Simulation summary

compound & symmetry & theory & remark & result \\
\hline
CuZn2AlS4 & I-4 & HSE & - & net moment m per formula unit 0.00 Bohr magnetons \\
Nb₂N (diniobium nitride) & P6₃/mmc, #194 & r²SCAN & - & magnetic moment per formula unit 0.00 μB \\
Sr₅In₂Sn & I4/mcm, #140 & r²SCAN & - & net moment per formula unit 1.27 μB \\
V₆AlGe & Pm-3, #200 & GGA-PBEsol & doubtful & total spin moment per formula unit 0.51 μB \\
MgZr3Sn3O13 & P63 & HSE & - & magnetic moment 0.00 μB/formula unit \\
Mo₃Tc₂Si₃ & Fmmm, #69 & r²SCAN & - & net magnetic moment 0.00 μB per formula unit \\
Tm₂Co₃Os & P6₃/mmc, #194 & revTPSS & 4f moments left out; the magnetic order is undecided & magnetic moment 0.00 μB/formula unit \\
Mn2AuH & I-4m2 & r²SCAN & - & total spin moment per formula unit 0.00 μB \\
Ge₂(SH)₂S₃ & Fdd2, #43 & r2SCAN+rVV10 & - & net moment per formula unit 0.00 μB \\
Sc₆AsS₃ & C2/m, #12 & r²SCAN & - & magnetic moment 0.00 μB per formula unit \\
YCo2Ga3 & Cmcm & r²SCAN & - & magnetic moment per formula unit 0.00 μB \\
Zn4Te3Se & Pmm2 & r2SCAN+rVV10 & - & magnetic moment 0.00 μB/formula unit \\
Rb₄MgO₃ & P2₁/c, #14 & r2SCAN+rVV10 & - & magnetic moment 0.00 μB per formula unit \\
LaCr₂Ge₂C & P4/mmm, #123 & r²SCAN & another spin order may be lower & total magnetic moment per formula unit 3.69 μB \\
Li₃(OH)₂I & Pmmn, #59 & r2SCAN+rVV10 & - & total magnetic moment 0.00 μB per formula unit \\
B2 ScMg & Pm-3m, #221 & r²SCAN & the magnetic order is undecided & total magnetization 0.00 μB per formula unit \\
Cr₂N (dichromium nitride) & P-31m, #162 & revTPSS & in its own antiferromagnetic order & magnetic moment 0.00 μB/formula unit \\
RbVOF₃ & P4mm, #99 & r2SCAN+rVV10 & - & total magnetic moment per formula unit 0.00 μB \\
K3Cu2F9 & R-3c & r²SCAN & - & net magnetic moment 0.00 μB per formula unit \\
WSCl₄ (tungsten thiotetrachloride) & I4, #79 & r2SCAN+D4 & - & net magnetic moment 0.00 μB per formula unit \\
Ca₃PbS₄ & Cmmm, #65 & HSE & - & net magnetic moment 0.00 μB/formula unit \\
corundum-type vanadium sesquioxide & - & r²SCAN & other calculations of this phase find no net moment & magnetic moment per formula unit 4.0 μB \\
B20 PtGa & - & r²SCAN & - & total magnetic moment 0.00 μB per formula unit \\
BeGa₂Te₂ & Cm, #8 & r2SCAN+rVV10 & - & total spin moment 0.00 μB per formula unit \\
MnCo₂Al & Fm-3m, #225 & GGA-PBEsol & - & net magnetic moment 4.01 μB/formula unit \\
Sc2TiO5 & Cm & r²SCAN & - & magnetic moment 0.00 μB per formula unit \\
GdH₃ (gadolinium trihydride) & P6₃/mmc, #194 & GGA-PBEsol & other calculations of this phase find no net moment & magnetic moment 6.99 μB per formula unit \\
BaFe(SO₄)₂ & R-3, #148 & r2SCAN+U & the magnetic order is undecided & total spin moment 4.00 μB/formula unit \\
MnAg₂AuS₄ & I-42m, #121 & r²SCAN & another spin order may be lower & net moment per formula unit 2.11 μB \\
Co₃RuGeSi₃ & R3, #146 & PBEsol+SOC & another spin order may be lower & net moment 0.91 μB/formula unit \\
Sr₂Mn₂O₅ & Cmmm, #65 & r2SCAN+U & - & total spin moment 0.00 μB/formula unit \\
CeTbSe3 & Fddd & r²SCAN & 4f moments left out; the magnetic order is undecided & total magnetic moment 0.00 μB per formula unit \\